Simulation summary

Q: What does hybrid DFT (HSE06) give for a vacancy of O next to interstitial H in wurtzite BeO (P63mc)?
A: The metastable acceptor level (−/0) above Ev is 6.75 eV, the metastable acceptor level (−/0) below Ec is 2.83 eV, the metastable double acceptor level (2−/−) above Ev is 8.67 eV, the metastable double acceptor level (2−/−) below Ec is 0.90 eV, the metastable triple acceptor level (3−/2−) above Ev is 8.11 eV and the metastable triple acceptor level (3−/2−) below Ec is 1.46 eV.

Task: estimate the MS1 result for NiRuMo6 (Pm-3).
Answer: atomic volume 14.8 Å3/atom

Q: What does DFT (r2SCAN) give for Ag2BaGeS4 (I222)?
A: The pressure coefficient of the band gap dE_g/dP is -33.5 meV/GPa, the theoretical hydrostatic deformation potential of the gap (dE_g/dlnV) is 1.31 eV and the incompressibility K is 39.1 GPa.

Task: estimate the DFT (r2SCAN) result for ordered Sc2Mg0.5Zn0.5Pd (R-3m).
Answer: mean atoms-in-molecules (AIM) basin volume for Sc 12.3 Å³, mean atoms-in-molecules (AIM) basin volume for Mg 8.9 Å³, mean atoms-in-molecules (AIM) basin volume for Pd 35.2 Å³ and mean atoms-in-molecules (AIM) basin volume for Zn 23.6 Å³

Task: estimate the hybrid DFT (HSE06) result for InB3P3As (Cm) (-1% biaxial strain in the (001) plane) (remark: doubtful).
Answer: theoretical VBM–CBM gap 0.29 eV

Q: What does r2SCAN+U give for NiMnV4O12 (C2)?
A: The bulk modulus divided by modulus of rigidity is 1.94, the longitudinal wave velocity is 5.50 km/s, the speed of sound (transverse waves) is 3.04 km/s, the mean acoustic wave velocity is 3.39 km/s, the Debye temperature is 423 K and the lower limit of lattice thermal conductivity is 1.1 W/(m·K).

Task: estimate the DFT (r2SCAN) result for Li2Se (Pnma).
Answer: net magnetic moment μ 0.00 μB/atom

Task: estimate the r2SCAN+rVV10 result for NaRb2GeAs2 (Ibam).
Answer: atomic volume 29.4 Å3/atom

Q: What does r2SCAN+rVV10 with HSE06 band edges give for a Ru(0001) contact to α-In2Se3 monolayer (octahedral In down) (remark: this method failed a lab check: a barrier's change between two contacts, against spectra)?
A: The n-type Schottky barrier height is -0.319 eV and the p-type Schottky barrier height is 1.857 eV.

Q: What does r2SCAN+rVV10 with HSE06 band edges give for O on F's site in C8H4F3N (P21/c) (site 4e at 0.44 0.51 0.36)?
A: The unpaired-electron count n_unp at a net charge of +1 is 0.00, the unpaired-electron count n_unp at a net charge of 0 is 1 and the unpaired-electron count n_unp at a net charge of -1 is 0.00.

Task: estimate the r2SCAN+rVV10 result for a Re(0001)/TaB(111) stack.
Answer: work of separation 5.07 J m⁻², adhesion energy Wad (capped at twice the metal's surface energy) 5.07 J m⁻², Young contact angle θY 54 degrees and film–substrate separation 1.80 angstrom

Q: What does DFT (r2SCAN) give for TaRb3Br2F6 (C2/m)?
A: The formation energy from the elements is -2.95 eV per atom.

Task: estimate the r2SCAN+rVV10 result for the MoTe2(001) [P21/m]/Rb2PbCl6(111) [Fm-3m] interface (remark: this method failed a lab check: work of separation).
Answer: work of separation 0.28 J m⁻²

Task: estimate the r2SCAN+rVV10 result for VCrSe4 (P-6m2).
Answer: EFG tensor eigenvalue Vzz for Cr -4.37 ×10²¹ V/m², η of the EFG at Cr 0.72, Cr quadrupolar coupling constant CQ (absolute value) 15.9 MHz, highest zero-field quadrupole resonance frequency of the Cr nuclei 8.59 MHz, EFG tensor eigenvalue Vzz for V -5.45 ×10²¹ V/m² and η of the EFG at V 0.03

Task: estimate the r2SCAN+rVV10 result for Ba3Ge2Sb2 (Immm).
Answer: electronic DOS at the Fermi energy 0.44 per eV per atom

Task: estimate the r2SCAN+U+SOC result for electrons in the conduction band of AlCoLa2O6 (R-3).
Answer: maximum PF/τ at 300 K 14 ×10¹⁰ W/(m K² s), maximum PF/τ at 600 K 32 ×10¹⁰ W/(m K² s) and maximum PF/τ at 900 K 44 ×10¹⁰ W/(m K² s)